Calculated properties

| Formula | Symmetry | Case | Functional | Remark | Result |
|---|---|---|---|---|---|
| orthorhombic VMnIrNi | Pmmm | ε_[100] = +2%, uniaxial | PBEsol | doubtful | density of states within about 0.2 eV of the Fermi level 0.814 states/eV per atom; mean Fermi velocity 3.188 10⁵ m/s; spin polarisation near the Fermi level 4.79 %; largest spin moment on one atom 1.963 μB; energy relative to the unstrained cell 3.529 meV/atom; uniaxial stress, positive in tension 4.585 GPa |
| tetragonal HfVAl2 | P4/mmm | - | r²SCAN with spin–orbit coupling | - | magnetic anisotropy constant -0.64 MJ/m³; magnetic anisotropy energy -0.26 meV per magnetic atom |
| tetragonal HfV5W2 | I4/mmm | - | HSE06 | - | density of states within about 0.2 eV of the Fermi level 1.141 states/eV per atom |
| monoclinic NaAgPuS3 | P21/m | - | r2SCAN | - | other spins edge below the valence band top 0.28 eV; other spins edge above the conduction band bottom 1.34 eV |